DFT-r2SCAN predicts that Co10SnB3 in Fm-3m has a total m_s (with SOC) of 11.37 μB per formula unit.